Calculated properties

Mo4NH2 (111) surface (space group Pbam, No. 55) | r2SCAN meta-GGA | surface energy σ 2.21 J/m2
Mg8Cd8Te3Se12S (22-1) surface (space group C2, No. 5) | r2SCAN meta-GGA | surface energy σ 0.42 J/m2
Th3Pd3Sb4 (111) surface (space group I-43d, No. 220) | r2SCAN meta-GGA (remark: may be polar) | surface energy σ 1.38 J/m2
Heusler LuPd2In (211) surface | r2SCAN meta-GGA | surface energy σ 1.37 J/m2